Simulation summary

CaZnSi2N4 [I-4, No. 82] by r²SCAN => volume of the conventional unit cell (16 atoms) 179.9 Å³
GaInAsSb [R3m, No. 160] by PBE => unit cell volume (hexagonal axes) 358.0 Å³, number of atoms in the cell 12
cadmium arsenide [I41/acd, No. 142] by MACE-MPA-0 (a learned potential that was trained on PBE), at its own relaxed structure and not DFT's => unit cell volume 4338 Å³, number of atoms in the cell 160, volume per atom 27.11 Å³
CsBaAu4 [P6/mmm, No. 191] by r²SCAN => cell volume V 185.7 Å³, number of atoms in the cell 6, volume per atom 30.95 Å³
C12H12Cl4N2Pt [P-1, No. 2] by PET-OMat-S+D3(BJ) (machine-learned potential) => conventional cell volume (31 atoms) 353.7 Å³, volume per atom 11.41 Å³
Mn3PtO [P-4m2, No. 115] by PBEsol => conventional cell volume (5 atoms) 59.25 Å³, volume per atom 11.85 Å³
IrCuAl6 [P-6m2, No. 187] by PET-MAD-S 1.6 (machine-learned potential) => unit cell volume (Z = 1) 122.5 Å³, volume per atom 15.32 Å³
Cs4SrCaMg2Bi4 [P1, No. 1] by PBEsol => cell volume 998.2 Å³, number of formula units Z 2
TiNbAl6 [Cmmm, No. 65] by PET-OMAD-S (machine-learned potential) => unit cell volume 250.2 Å³, number of formula units Z 2, volume per atom 15.64 Å³
LaCoGeN [P4/nmm, No. 129] by r²SCAN => volume of the unit cell (Z = 2) 126.8 Å³
CdHg4Se5 [I-4m2, No. 119] by Stillinger-Weber (force field) => unit cell volume 561.1 Å³, number of atoms in the cell 20
CuAu-ordered silver indium diselenide by SevenNet-l3i5 (machine-learned potential) => cell volume V (4 atoms) 116.2 Å³
NaO3Br [R3m, No. 160] by r²SCAN => cell volume (hexagonal axes) 235.6 Å³, number of formula units Z 3
cryolite-type trisodium hexahydroaluminate by r²SCAN => volume of the unit cell 223.2 Å³, number of atoms in the cell 20, volume per atom 11.16 Å³
Hg2ZnSSe2 [Imm2] by MACE-MPA-0 (machine-learned potential) => volume of the unit cell 323.6 Å³, number of atoms in the cell 12, volume per atom 26.97 Å³
Hf2Pt2GaBi [P-4m2, No. 115] by PET-OMat-S+D3(BJ) (machine-learned potential) => cell volume 124.5 Å³, number of atoms in the cell 6
Zr2Co2Ni [Immm, No. 71] by PET-OMat-S (machine-learned potential) => cell volume V 151.3 Å³, number of atoms in the cell 10
Sr3NiBi2O9 [P-3m1, No. 164] by HSE06 => unit-cell volume 204.4 Å³, number of formula units Z 1, volume per atom 13.63 Å³
BaCaRh4In2 [P2/m, No. 10] by PBEsol => volume of the unit cell 189.3 Å³, number of formula units Z 1, volume per atom 23.66 Å³
Ca2Zr5O12 [P-1, No. 2] by r²SCAN => unit-cell volume 240.5 Å³, number of atoms in the cell 19
Ni5AuCu4Bi2 [Cm, No. 8] by HSE06 => unit cell volume 331.1 Å³, number of formula units Z 2
(COS)2(CO2)9 [P-1, No. 2] by r²SCAN+rVV10 => volume of the unit cell (66 atoms) 990.7 Å³
La4Zn2O [I4/mmm, No. 139] by r²SCAN => unit cell volume 377.3 Å³, number of formula units Z 2
Mn4RhPt [F-43m, No. 216] by r²SCAN (remark: not the ground state) => volume of the conventional unit cell (24 atoms) 294.7 Å³